First-principles data

compound, space group, method, magnetic-ion contribution to the states at the poorer edge of the DMFT gap (0 if there is no gap or a wide band sets it) [%]
FeMnPd6, No. 123, PBEsol+DMFT at 600 K with a fixed double counting, 0.00